DFT results

rhombohedral LaNiO3 by r2SCAN+rVV10 => volume of the conventional unit cell (hexagonal axes) 334.2 Å³, number of formula units Z 6